DFT results

compound & space group & theory & result \\
\hline
monoclinic HfZrSn₂O₈ & P2, #3 & DFT (PBEsol) & cell volume 144.2 Å³; number of formula units Z 1; volume per atom 12.02 Å³ \\
K2Na2H4SeS3 & Cm & DFT (r2SCAN) & unit cell volume 505.5 Å³; number of atoms in the cell 24 \\